DFT results

With r2SCAN, we obtain for K3VO2(SO4)2 (space group P21) an average ħω_LO of 34 meV.
Calculations on Hf5Ba6S16 (space group I4/mmm) with r2SCAN+rVV10 and r2SCAN yield an average ħω_LO of 34 meV.
With r2SCAN, we obtain for Ti4BaO9 (space group Pmmn) an average ħω_LO of 75 meV.
Calculations on monoclinic GeAs with r2SCAN+rVV10 and r2SCAN yield an average ħω_LO of 25 meV.
Calculations on NbTaO5 (space group Cc) with r2SCAN yield an average ħω_LO of 82 meV.
Calculations on ordered Ga0.875Al0.125Sb (space group F-43m) with r2SCAN+rVV10 and r2SCAN yield an average ħω_LO of 30 meV.
With r2SCAN+rVV10 and r2SCAN, we obtain for RbTmS2 (space group R-3m) an average ħω_LO of 35 meV.
Calculations on Ca3BO3As (space group P63/mmc) with r2SCAN yield an average ħω_LO of 44 meV.
With r2SCAN+rVV10 and r2SCAN, we obtain for GaSe (space group P-6m2) an average ħω_LO of 30 meV.
With r2SCAN, we obtain for Ga5AgS8 (space group P-42m) an average ħω_LO of 35 meV.
Calculations on AgYS2 (space group P-421m) with r2SCAN yield an average ħω_LO of 37 meV.
With r2SCAN+rVV10 and r2SCAN, we obtain for InBiS3 (space group Pnma) an average ħω_LO of 28 meV.